First-principles data

| Crystal | Space group | Functional | Remark | Magnetic moment [μB/formula unit] |
|---|---|---|---|---|
| Cu2MoO6 | P42/mnm | r2SCAN+U | - | 0.00 |
| Mn4BiB3O10 | Cm | r2SCAN | - | 0.00 |
| Ba2PtCu | R3m | rev-vdW-DF2 | - | 0.00 |
| HfTe2O8 | #4 | r2SCAN+rVV10 | - | 0.00 |
| SrCaGa2Si2 | P-6m2 | r2SCAN | - | 0.00 |
| VTe7S8O32 | P1 | r2SCAN | the magnetic order is undecided | 1.00 |
| Ca2WO5 | #14 | r2SCAN+rVV10 | - | 0.00 |
| Ag2BaSiTe4 | I222 | r2SCAN | - | 0.00 |
| Cs2Zn3N2S | #7 | r2SCAN | - | 0.00 |
| Ca2MoH6 | #225 | r2SCAN | - | 2.00 |
| FeTc2O8 | #12 | r2SCAN+rVV10 | - | 4.00 |
| CrV4N5 | #38 | PBE | - | 0.00 |
| Cu2SnPS4F | C2 | r2SCAN+rVV10 | - | 0.00 |
| Ca11MoC24 | #6 | r2SCAN | the magnetic order is undecided | 2.00 |
| CsRbFe2Te4 | Cm | r2SCAN+rVV10 | - | 0.00 |
| strontium bismuth niobate | #36 | HSEsol | - | 0.00 |
| Ir2Be3 | #164 | r2SCAN | - | 0.00 |
| Ag6Cr2O9 | #164 | r2SCAN | - | 0.00 |
| FePtNi | #44 | PBE+rVV10L | - | 3.74 |
| Co3Cu4 | #44 | r2SCAN+rVV10 | another spin order may be lower | 5.44 |
| BaZrP2 | P4/nmm | r2SCAN | - | 0.00 |
| Fe3Co4PtNi4 | #25 | vdW-DF-C09 | another spin order may be lower | 17.12 |
| K2NaSb | #216 | r2SCAN+rVV10 | - | 0.00 |
| beryllium carbonate | #152 | r2SCAN0 | - | 0.00 |
| Fe4Co3Pt | #123 | PBEsol | another spin order may be lower | 16.45 |
| NiZrWN4 | #62 | r2SCAN | - | 0.00 |
| VRh2Ga | #139 | r2SCAN | - | 0.88 |
| GdNHBr | #186 | r2SCAN+rVV10 | - | 0.00 |
| selenium(IV) oxide | #26 | r2SCAN | - | 0.00 |
| Mg2Al2Se5 | P-3m1 | HSE06 | - | 0.00 |
| Ca3HfMn2O9 | #164 | SCAN0 | - | 0.00 |
| IOF5 | #79 | HSE06+D3 | - | 0.00 |